TiCo2Al (P4/mmm) by HSE12 => unit cell volume 47.60 Å³, number of formula units Z 1, volume per atom 11.90 Å³